Calculations on the hydrogen interstitial (Hᵢ) in orthorhombic antimony triselenide (at the defect's most favorable μ limit) with r²SCAN+rVV10 with HSE06 band edges yield a formation energy with Fermi level in mid gap of 1.08 eV. Calculations on CB electrons in monoclinic bismuth(III) sulfate (C2/c) with HSE06 + SOC (remark: The electrons are so heavy that they may hop rather than move in bands, which the calculation assumes) yield a highest power factor over relaxation time (300 K) of 5.6 ×10¹⁰ W/(m K² s), a highest power factor over relaxation time (600 K) of 8.6 ×10¹⁰ W/(m K² s) and a highest power factor over relaxation time (900 K) of 10 ×10¹⁰ W/(m K² s). Calculations on Co5Pt (Cmmm) with r²SCAN (remark: metallic, and in good metals electrons carry most of the heat) yield a bulk over shear modulus of 1.99, a longitudinal sound speed of 5.51 km/s, a transverse sound speed of 3.02 km/s, a mean sound speed of 3.37 km/s, a Debye temperature of 441 K and a minimum lattice thermal conductivity of 1.2 W/(m K). Calculations on tetragonal Gd₂Mo₂O₇ (I4₁/a) with r²SCAN+U yield an energy of a vacancy of O in a face of 3.71 eV. Calculations on monoclinic Br₂F₂U (C2/m) with r²SCAN+rVV10 yield a hole mass within layers of 21 m_e, a hole density of states mass of 11 m_e, an effective density of valence states at 300 K of 9.7e+20 per cm³, a distance to the next valence band of its spin of 0.01 eV and a distance to the valence top of the other spin of 1.22 eV. With r²SCAN+rVV10, we obtain for monoclinic Ba₂SiTe₄ (P2₁/m) an electrons per atom (filled shells, Ba 5p) of 6.0, a band centre from the valence band top (filled shells, Ba 5p) of -13.31 eV, an electrons per atom (filled shells, Si 3p) of 2.5, an electrons per atom (filled shells, Te 5s) of 1.8, a band centre from the valence band top (filled shells, Te 5s) of -10.44 eV and an electrons per atom (filled shells, Te 5p) of 4.9. With HSE06 + SOC, we obtain for CB electrons in C40 chromium disilicide a Seebeck coefficient at 900 K (doping 1e+18 per cm³) of -754 μV/K, a Seebeck coefficient at 900 K (doping 1e+19 per cm³) of -606 μV/K, a Seebeck coefficient at 900 K (doping 1e+20 per cm³) of -410 μV/K and a Seebeck coefficient at 900 K (doping 1e+21 per cm³) of -225 μV/K. Calculations on cubic PbSe (110)/orthorhombic MoO₃ (100) with r²SCAN+rVV10 yield a work of separation of 0.29 J/m², a shortest distance across of 2.70 Å and an interface dipole of -1.74 eV. With r²SCAN+U, we obtain for orthorhombic F₅GaNi (P2₁2₁2) a largest atomic moment of 1.75 μB, a magnetisation of 0.00 T and a lead of parallel spins over the best other order of -16 meV per magnetic atom. Calculations on tetragonal In₃MnRh₄ (P4/mmm) with GGA-PBEsol yield a plasma energy (carriers by spin, majority) of 2.9 eV, a states at Fermi level (carriers by spin, majority) of 0.11 per eV per atom, an electron phonon coupling lambda (carriers by spin, majority) of 0.091, a transport electron phonon coupling (carriers by spin, majority) of 0.093, a plasma energy (carriers by spin, minority) of 2.4 eV and a states at Fermi level (carriers by spin, minority) of 0.10 per eV per atom. With r²SCAN, we obtain for a beta-lead(IV) oxide(1 1 0) slab (P4₂/mnm) a surface ionization energy of 7.79 eV. With GGA-PBEsol, we obtain for cubic sodium hexafluoroscandate (Fm3̄m) a median energy of the optical transitions of 11.16 eV. With LDA (VWN), we obtain for Mn6FeGaO2 (Fm-3m) a net magnetic moment of 2.10 μB/atom. Calculations on a rhenium–oxygen defect pair (ReMo–OS) in 2H-molybdenum disulphide (P6₃/mmc) with HSE yield a transition level above valence band (+1/0) of 0.91 eV and a transition level below conduction band (+1/0) of 0.53 eV. With r²SCAN+rVV10 shifted to the HSE06 gap, we obtain for monoclinic C₉H₁₄Cl₂OTi (P2₁) an onset of direct absorption at 1 per μm of 3.99 eV, a calculated onset above band gap of 0.06 eV, an onset of direct absorption at 10 per μm of 4.72 eV, a direct absorption at 589 nm of 0.00 per μm and an efficiency of an ideal solar cell 0.5 μm thick by direct absorption of 0.0 %. With r²SCAN, we obtain for TaNbAsP (Cm) (+1.5% shear strain between [100] and [010]) an energy relative to the unstrained cell of 1.225 meV/atom and a shear stress of 1.567 GPa. With r²SCAN, we obtain for monoclinic OS₂Sm₂ (P2₁/c) an electronic permittivity of 5.86, an ionic permittivity of 10.7, a refractive index of 2.42, a birefringence of 0.089, a reflectance below the gap of 0.173 and an electronic polarisability of 15.2 Å³ per formula unit. Calculations on a neutral magnesium vacancy (VMg) in monoclinic Ba₆MgSr₂ (C2/m) (Mg-rich) with r²SCAN yield a unrelaxed formation energy of 0.41 eV and a change of net moment of 0.0 μB. Calculations on Co2Ge (P4/nmm) with r²SCAN yield a permittivity at 633 nm (ε1) of -7.0 and a permittivity at 633 nm (ε2) of 21. With BEEF-vdW, we obtain for hexagonal tantalum ditelluride (P6₃/mmc) a density of states within about 0.4 eV of the Fermi level of 0.630 states/eV per atom. Calculations on monoclinic AlInMg (C2/m) with r²SCAN yield an electrons per atom (filled shells, In 5s) of 1.3, a band centre from the Fermi level (filled shells, In 5s) of -5.36 eV, an electrons per atom (filled shells, In 5p) of 2.3, a band centre from the Fermi level (filled shells, In 5p) of -3.11 eV, an electrons per atom (filled shells, Al 3p) of 2.4 and a band centre from the Fermi level (filled shells, Al 3p) of -3.74 eV. With r²SCAN, we obtain for Ba2ScV3O11 (P21/c) an energy above hull of 12 meV/atom, a cohesive energy of 6.21 eV/atom and a density of 4.23 g/cm³. With PBE+D3, we obtain for scheelite-type europium(II) tungstate (remark: D3 may have made this false) a spin moment of Eu of 6.59 μB and a spin moment of W of 0.08 μB. Calculations on a trigonal Ca₃Cu₂Mg₂Sb₄(0001) slab (P3̄m1) (top layer Mg, then Sb) with r²SCAN+rVV10 yield a surface energy of 0.71 J/m2. With PET-OMat-S (machine-learned potential), we obtain for tetragonal Ag₂BC₂ (I4/mmm) a bulk modulus of 82 GPa. With r²SCAN, we obtain for cubic Cd₄SeTe₃ (P4̄3m) an electronic permittivity by r2SCAN of 7.32. With r²SCAN+U+rVV10, we obtain for monoclinic C₂CrMgO₆ (C2/m) a formation energy of -1.96 eV/atom. Calculations on monoclinic Ge₄HfNb₂Ta₂Zr₃ (C2) with GGA-PBEsol yield a volume of 18.1 Å³/atom. Calculations on orthorhombic rubidium monofluorophosphate (Pnma) with r²SCAN (remark: without LO-TO splitting) yield a highest zone-center phonon frequency of 1202 cm-1. With r²SCAN, we obtain for orthorhombic Bi₃O₇Te (C222₁) a states at Fermi level with spin-orbit coupling of 0.14 per eV per atom. Calculations on tetragonal CuGe₂YZn (I4̄m2) with r²SCAN yield a field gradient Vzz (Zn) of -1.54 ×10²¹ V/m², a field gradient's asymmetry (Zn) of 0.00, a quadrupole coupling size (Zn) of 4.53 MHz, a highest NQR line (Zn) of 1.36 MHz, a field gradient Vzz (Ge) of 8.04 ×10²¹ V/m² and a field gradient's asymmetry (Ge) of 0.26. Calculations on RhIrPt2 (Pmm2) with r²SCAN yield an interband ε2 (0.5 eV) of 263, an interband ε2 (0.75 eV) of 159, an interband ε2 (1 eV) of 76, an interband ε2 (1.25 eV) of 52, an interband ε2 (1.5 eV) of 40 and an interband ε2 (2 eV) of 27.